- tetragonal B2 La3 (P4/mbm, no. 127): PET-OMat, harmonic, at constant volume, on a structure that the potential relaxed and DFT didn't harmonic heat capacity at 298 K by a learned potential 101.5 J/(mol K)
- Ni7BeGe4 (Pm), element: Be: a learned potential, harmonic, at constant volume, without any electrons' part, on a structure that the potential relaxed and DFT didn't harmonic heat capacity at 298 K by a learned potential 277 J/(mol K)
- orthorhombic Ge1 O5 Sb2 (Cmc21, no. 36): a learned potential, harmonic, at constant volume, without any electrons' part, on a structure that the potential relaxed and DFT didn't harmonic heat capacity at 298 K by a learned potential 152.8 J/(mol K)
- orthorhombic Al3 Mo2 Sr3 (Cmcm, no. 63): PET-OMat, harmonic, at constant volume, on a structure that the potential relaxed and DFT didn't harmonic heat capacity at 298 K by a learned potential 187.2 J/(mol K)
- trigonal Al1 N1 Sn1 (P3m1, no. 156): PET-MAD, harmonic, at constant volume, on a structure that the potential relaxed and DFT didn't harmonic heat capacity at 298 K by a learned potential 55.5 J/(mol K)
- monoclinic Mo1 N1 P1 Se3 (C2/m, no. 12): PET-MAD, harmonic, at constant volume, on a structure that the potential relaxed and DFT didn't harmonic heat capacity at 298 K by a learned potential 124.8 J/(mol K)
- monoclinic In1 N3 W1 (C2/m, no. 12): PET-MAD, harmonic, at constant volume, on a structure that the potential relaxed and DFT didn't harmonic heat capacity at 298 K by a learned potential 93.0 J/(mol K)
- trigonal Al7 Zr11 (P-31m, no. 162): a learned potential, harmonic, at constant volume, without any electrons' part, on a structure that the potential relaxed and DFT didn't harmonic heat capacity at 298 K by a learned potential 414 J/(mol K)
- rhombohedral B2 C1 Hf5 Te2 (R-3m, no. 166): a learned potential, harmonic, at constant volume, on a structure that the potential relaxed and DFT didn't harmonic heat capacity at 298 K by a learned potential 213 J/(mol K)
- trigonal Ba1 Co4 Pt2 (P-3, no. 147): PET-OMat, harmonic, at constant volume, on a structure that the potential relaxed and DFT didn't harmonic heat capacity at 298 K by a learned potential 165.9 J/(mol K)
- monoclinic Cu3 In1 Zn3 (P21/m, no. 11): PET-MAD, harmonic, at constant volume, on a structure that the potential relaxed and DFT didn't harmonic heat capacity at 298 K by a learned potential 167.3 J/(mol K)
- trigonal Ba1 Mn3 S4 (P3121, no. 152): PET-OMat, harmonic, at constant volume, on a structure that the potential relaxed and DFT didn't harmonic heat capacity at 298 K by a learned potential 186.4 J/(mol K)
- cubic O1 S4 Sn1 Sr3 (I-43m, no. 217): PET-MAD, harmonic, at constant volume, on a structure that the potential relaxed and DFT didn't harmonic heat capacity at 298 K by a learned potential 202.5 J/(mol K)
- orthorhombic H1 I1 S1 Sr1 (Pnma, no. 62): a learned potential, harmonic, at constant volume, without any electrons' part, on a structure that the potential relaxed and DFT didn't harmonic heat capacity at 298 K by a learned potential 85.2 J/(mol K)
- monoclinic Ca3 Cs2 I8 (C2/m, no. 12): a learned potential, harmonic, at constant volume, on a structure that the potential relaxed and DFT didn't harmonic heat capacity at 298 K by a learned potential 317 J/(mol K)
- monoclinic O7 Ru2 W1 (P21, no. 4): PET-OMat, harmonic, at constant volume, on a structure that the potential relaxed and DFT didn't harmonic heat capacity at 298 K by a learned potential 184 J/(mol K)